Within DFT-PBEsol, the point defect Cu_i in Nb3Ge2 (P4/mbm) is found to have a binding energy of a single interstitial Cu atom of -1.39 eV, a change in cell volume induced by one extra copper atom of 11.4 Å^3 and a change in total magnetic moment of the cell on adding one Cu atom of 0.00 Bohr magnetons.